Calculated properties

Compound	Symmetry	Case	Method	Remark	Result
Ca₂FeO₃Cl	P4/nmm, #129	-	r²SCAN+U shifted to the HSE06 gap	-	refractive index at 589 nm (across c) 2.03; refractive index at 589 nm (along c) 1.97
RhPt₃Sn₄	P2/m, #10	-	DFT (r2SCAN)	-	states at Fermi level with spin-orbit coupling 0.40 per eV per atom
MgSnN2	I-42d	Mg on Sn's site, in equilibrium with the phases into which the crystal would decompose	r²SCAN with HSE06 band edges	further charges may be stable	formation energy with Fermi level at valence band top (charge -1) 4.48 eV; formation energy with Fermi level at valence band top (charge -2) 5.89 eV
IrSbTe	P213	O on Te's site, in the growth that favours it most	r²SCAN with HSE06 band edges	-	formation energy with Fermi level in mid gap 2.36 eV
TlPO3	P21/c	electrons	HSE06 + spin-orbit coupling	-	Seebeck coefficient at 300 K (doping 1e+18 per cm³) -494 μV/K; Seebeck coefficient at 300 K (doping 1e+19 per cm³) -298 μV/K; Seebeck coefficient at 300 K (doping 1e+20 per cm³) -122 μV/K
Be₃₆(CPN)(CN₂)₃₅	Fmm2, #42	-	DFT (r2SCAN)	-	magnetic moment 0.0 μB per atom
P6₃/mmc PtSn(101̄0) deposited on R3̄m LiCoO₂(101̄4)	-	-	r²SCAN+rVV10	this method failed a lab check: work of separation	work of separation 1.14 J/m²
ScMgPd2Al4	Amm2	-	DFT (r2SCAN)	-	states at the Fermi level per eV per atom of its element (Sc 3d) 0.77; states at the Fermi level per eV per atom of its element (Pd 4d) 0.12; states at the Fermi level per eV per atom of its element (Al 3p) 0.33